[r²SCAN] MgGaAl2ZrN5 [R3m]: net spin moment = 0.0 μB per atom